First-principles data

When BaYbCdSbP (Cmc2₁) is calculated with r2SCAN+rVV10, the unit cell volume is 578.0 Å³ and the number of formula units Z is 4. When InGaN2 (Cm) is calculated with HSE06 hybrid DFT, the unit cell volume is 213.1 Å³ and the number of formula units Z is 4. When orthorhombic KCNS is calculated with r2SCAN+rVV10, the unit cell volume is 322.9 Å³ and the number of atoms in the cell is 16. When Y3Li4Ge4 (Immm) is calculated with HSE06 hybrid DFT, the unit cell volume (Z = 2) is 411.1 Å³. When NiCoTeO₆ (P4₂nm) is calculated with r2SCAN+U, the unit cell volume (Z = 2) is 180.9 Å³. We ran DFT (PBEsol) on Al₃Ni₂ (Immm) and found that its unit cell volume is 130.3 Å³, its number of atoms in the cell is 10 and its volume per atom is 13.03 Å³. When ordered AlP₀.₂₅Sb₀.₇₅ (I4̄2m) is calculated with vdW-DF-cx, the unit cell volume is 431.7 Å³ and the number of atoms in the cell is 16. When HgZn5S6 (C222) is calculated with optPBE-vdW, the unit cell volume is 514.8 Å³, the number of atoms in the cell is 24 and the volume per atom is 21.45 Å³. We ran r2SCAN meta-GGA on BaSnF6 (R-3) and found that its unit cell volume (hexagonal axes) is 350.9 Å³, its number of formula units Z is 3 and its volume per atom is 14.62 Å³. We ran DFT (PBEsol) on Sb2Ga2YN5 (I-4m2) and found that its unit cell volume is 302.5 Å³ and its number of atoms in the cell is 20. We ran r2SCAN meta-GGA on Mg₃AgAu (C2/m) and found that its unit cell volume (Z = 4) is 371.4 Å³ and its volume per atom is 18.57 Å³. When K3AgBr2 (I4/mmm) is calculated with HSE06 hybrid DFT, the unit cell volume is 473.9 Å³, the number of atoms in the cell is 12 and the volume per atom is 39.49 Å³. When rock-salt barium monotelluride is calculated with AM05, the unit cell volume (8 atoms) is 340.9 Å³. When Co₂P (dicobalt phosphide) (Fm3̄m) is calculated with DFT-LDA, the unit cell volume (12 atoms) is 130.2 Å³. We ran PET-MAD-S 1.6 (machine-learned potential) on Cs3RbAu4 (Im-3m) and found that its unit cell volume (16 atoms) is 599.7 Å³. We ran DFT (PBEsol) on LaInS₂ (P6₃/mmc) and found that its unit cell volume (Z = 2) is 221.4 Å³.